Crystal, Symmetry, Theory, Remark, Excess enthalpy over a mechanical mixture of Immm Ra2PdO3 and Immm Ba2PdO3 [meV per atom]
BaRaPdO3, C2/c, HISS, doubtful: the cell and its end members may not have kept one structure, 5.637